rhombohedral CaY₂ZrO₆ (calcium yttrium zirconium oxide) [R3, No. 146], Nb_Zr defect by r2SCAN with HSE06 band edges -> number of unpaired electrons in the +1 charge state 0.00, number of unpaired electrons in the 0 charge state 1, number of unpaired electrons in the -1 charge state 2, number of unpaired electrons in the -2 charge state 3
orthorhombic Sr₂ZnP₂ (strontium zinc phosphide) [Cmc2₁, No. 36], Zn_P defect, 4a position with (x, y, z) = (0, 0.17, 0.72) by r2SCAN+rVV10 with HSE06 band edges (remark: further charges may be stable) -> number of unpaired electrons in the +3 charge state 0.00, number of unpaired electrons in the +1 charge state 0.00, number of unpaired electrons in the 0 charge state 1, number of unpaired electrons in the -1 charge state 2, number of unpaired electrons in the -2 charge state 1